Task: estimate the GGA-PBEsol result for In₂CoSn in P6₃/mmc (remark: doubtful).
Answer: DOS within ~0.2 eV of EF 0.736 states/eV per atom and largest atomic spin magnetic moment 0.640 Bohr magnetons

Q: What does r²SCAN give for YAuGa₅ in P4/mmm?
A: The formation energy is -0.35 eV per atom.

Task: estimate the HSE result for Mn_Ga–In_Ga in α-GaN (remark: shallow levels aren't counted).
Answer: highest stable charge state 2 e and lowest charge at which the defect is stable -1 e

Q: What does r²SCAN give for Fe₂Ni₂Ir in C2/m?
A: The magnetic moment per atom is 1.65 Bohr magnetons per atom.

Q: What does r²SCAN give for LaNi₂Ir in R3m?
A: The calculated SOC-corrected band gap is 0.00 eV.

Q: What does r2SCAN+rVV10 give for YBi₄S₇ in Cm?
A: The Fermi-level density of states is 0.23 per eV per atom.

Task: estimate the r2SCAN+rVV10 result for Rb₂LuScS₄ in P3̄m1 (300 K).
Answer: κph 4.2 W m⁻¹ K⁻¹, κ_lat without phonon-isotope scattering 4.3 W m⁻¹ K⁻¹, κL at 100 nm grain size 2.9 W m⁻¹ K⁻¹, lattice heat diffusivity 2.7 mm²/s, heat capacity at constant volume (Cv) 1.56 MJ/(m³ K) and anharmonic phonon linewidth as a percentage of phonon frequency (weighted by heat capacity) 1.5

Task: estimate the r²SCAN result for Mn₃Si in I4/mmm.
Answer: reflectivity (450 nm) 50 %, reflectivity (550 nm) 53 %, reflectivity (633 nm) 54 % and reflectivity (650 nm) 54 %

Task: estimate the r2SCAN with HSE06 band edges result for Si vacancy in reidite (ZrSiO4) in I41/a (in the growth that favours it most) (remark: further charges may be stable).
Answer: charge-state -2 formation energy (EF at the VB maximum) 10.89 eV, charge-state -3 formation energy (EF at the VB maximum) 13.28 eV and charge-state -4 formation energy (EF at the VB maximum) 15.55 eV

Q: What does r²SCAN give for TaCu₄Zn₅ in P4/mmm?
A: The elastic constant C11 is 199 GPa, the elastic constant C12 is 115 GPa, the elastic constant C13 is 126 GPa, the elastic constant C33 is 165 GPa, the elastic constant C44 is 108 GPa and the elastic constant C66 is 75.0 GPa.

Q: What does HSE give for CaLaO(BO3) in Pnma?
A: The calculated min. direct gap is 5.49 eV and the calculated SOC-corrected band gap is 5.49 eV.

Q: What does r²SCAN give for Sc₃CBi in Cmcm?
A: The ħω_p (intraband, unscreened) is 3.20 eV, the smallest principal Drude plasma energy ħω_p is 1.33 eV, the ħω of the lowest plasmon is 16.13 eV, the solar energy absorption of an opaque layer is 55 %, the visible light transmission (VLT) through a 10 nm film is 35 % and the width of the energy range where the principal components of Re ε differ in sign is 0.00 eV.

Q: What does r²SCAN give for BaPd₂Ge₂ in Cmcm?
A: The distance between the nearest palladium and germanium atoms is 2.47 Å and the distance between the nearest barium and germanium atoms is 3.39 Å.

Q: What does r²SCAN give for Ca₂Bi₂O₂S₃ in C2/m (300 K)?
A: The phonon frequency at which cumulative κ_lat reaches 50% of the total is 38 1/cm and the phonon frequency at which cumulative κ_lat reaches 90% of the total is 189 1/cm.

Task: estimate the r²SCAN result for MgAg₄Bi in F4̄3m.
Answer: CIE L* 84, CIELAB a* (+ red, − green) -2, colour coordinate b* 6 and CIE 1976 a,b chroma 6

Q: What does spin-polarised G₀W₀@HSE06 give for hübnerite (MnWO₄) (start: HSE06)?
A: The E(lowest unoccupied d) − E_CBM (G₀W₀/HSE06) is 0.00 eV.